DFT results

When rock-salt GeSe [Fm-3m] is calculated with TM (remark: doubtful: it includes the strain energy of another functional's geometry), the energy relative to the Pmma phase is -22.51 meV atom⁻¹.